DFT results

CuAu-I Ga0.5Al0.5As, 3d core orbital of arsenic, reference: arsenic, in space group 166 / r2SCAN meta-GGA / core-level binding energy referenced to the VBM: 40.15 eV / ΔBE: -1.55 eV / core-level shift excluding final-state screening: -1.97 eV / final-state contribution to the core-level shift: 0.42 eV
AgInS2 (R-3m), 3d5/2 core orbital of indium / HSE06 hybrid DFT / core-level binding energy referenced to the VBM: 441.20 eV
ordered Ga0.25Al0.75As (P-43m), 3d5/2 core orbital of arsenic / HSE06 hybrid DFT / core-level binding energy referenced to the VBM: 39.64 eV
Cu2MgO3 (Pmmn), Mg 2p core level, reference: magnesium, in space group 194 / r2SCAN meta-GGA / core-level binding energy referenced to the VBM: 48.52 eV / ΔBE: -0.98 eV / core-level shift excluding final-state screening: -2.77 eV / final-state contribution to the core-level shift: 1.79 eV
α-SrTa2O6, 3d core orbital of strontium, reference: strontium, in space group 225 / r2SCAN meta-GGA / core-level binding energy referenced to the VBM: 130.71 eV / ΔBE: -3.49 eV / core-level shift excluding final-state screening: -5.26 eV / final-state contribution to the core-level shift: 1.77 eV
Cd4Te3Se (P-43m), Cd 3d core level, reference: cadmium, in space group 194 / r2SCAN meta-GGA / core-level binding energy referenced to the VBM: 404.56 eV / ΔBE: -0.64 eV / core-level shift excluding final-state screening: -1.48 eV / final-state contribution to the core-level shift: 0.85 eV
LT-ZrMo2O8, 1s core orbital of oxygen, reference: IrO2, in space group 136 / r2SCAN meta-GGA / core-level binding energy referenced to the VBM: 528.01 eV / ΔBE: -1.99 eV / core-level shift excluding final-state screening: -3.48 eV / final-state contribution to the core-level shift: 1.49 eV
BaTiO3 (Amm2), Ti 2p core level, reference: titanium, in space group 194 / r2SCAN meta-GGA / core-level binding energy referenced to the VBM: 455.34 eV / ΔBE: 1.54 eV / core-level shift excluding final-state screening: -0.23 eV / final-state contribution to the core-level shift: 1.78 eV
ilmenite-type ZnTiO3, 2p core orbital of titanium, reference: titanium, in space group 194 / r2SCAN meta-GGA / core-level binding energy referenced to the VBM: 454.99 eV / ΔBE: 1.19 eV / core-level shift excluding final-state screening: -0.56 eV / final-state contribution to the core-level shift: 1.75 eV
Sr3ScRhO6 (R-3c), 2p3/2 core orbital of scandium / HSE06 hybrid DFT / core-level binding energy referenced to the VBM: 398.62 eV
YAl7N8 (Cm), 3d core orbital of yttrium, reference: yttrium, in space group 194 / r2SCAN meta-GGA / core-level binding energy referenced to the VBM: 153.81 eV / ΔBE: -1.99 eV / core-level shift excluding final-state screening: -4.00 eV / final-state contribution to the core-level shift: 2.02 eV
monoclinic BiScO3, 1s core orbital of oxygen / HSE06 hybrid DFT / core-level binding energy referenced to the VBM: 526.48 eV
InOF (Fddd), 1s core orbital of fluorine / HSE06 hybrid DFT / core-level binding energy referenced to the VBM: 680.64 eV
AgHg2AlSe4 (I-42m), Hg 4f7/2 core level / HSE06 hybrid DFT / core-level binding energy referenced to the VBM: 98.12 eV
La3MoO7 (Pmn21), Mo 3d5/2 core level / HSE06 hybrid DFT / core-level binding energy referenced to the VBM: 228.60 eV
ordered In0.25Al0.75P (P-43m), 2p3/2 core orbital of phosphorus / HSE06 hybrid DFT / core-level binding energy referenced to the VBM: 127.40 eV